[r2SCAN+U+rVV10 and HSE06] tetragonal MnCoSe2 [#115]: centre of the most intense infrared absorption band = 188 1/cm, integrated intensity of the strongest infrared absorption band = 397 km/mol, combined IR intensity of all vibrational modes = 592 km/mol, highest LO frequency of the IR-active modes = 256 1/cm
[r2SCAN meta-GGA] orthorhombic ReHoB4 [#55]: elastic constant C44 = 200 GPa, elastic constant C55 = 204 GPa, elastic constant C66 = 229 GPa
[r2SCAN meta-GGA] monoclinic PuScK2O4 [#10]: magnitude of m_s(Pu) with SOC = 4.15 μ_B
[r2SCAN meta-GGA] hexagonal Zr4SiC2P [#187]: principal EFG component V_zz at the Si site = -8.56 ×10²¹ V/m², η of the EFG at Si = 0.00, principal EFG component V_zz at the C site = 0.12 ×10²¹ V/m², η of the EFG at C = 0.00, principal EFG component V_zz at the P site = -0.72 ×10²¹ V/m², η of the EFG at P = 0.00
[r2SCAN meta-GGA] ErOsB2 [Pnma]: density of states at the Fermi level with spin-orbit coupling = 0.31 per eV per atom
[r2SCAN meta-GGA] orthorhombic TiHf3N2 [#38]: mean atomic volume = 14.6 Å^3/atom
[r2SCAN+rVV10] tetragonal KCs3Se2 [#115]: m*_DOS (electrons) = 0.35 m_0, effective density of states in the conduction band at 300 K = 5.1e+18 cm^-3, energy separation to the next conduction band = 0.66 eV, effective mass of a hole (m*_h) = 2.6 m_0, hole DOS effective mass = 2.4 m_0, N_v at 300 K = 9.4e+19 cm^-3
[r2SCAN+rVV10] A-Nd2O3(0001) deposited on trigonal CaMg2As2(0001): interfacial work of separation = 1.02 J/m², shortest film–substrate distance = 2.02 Å, dipole potential step across the interface = 0.210 eV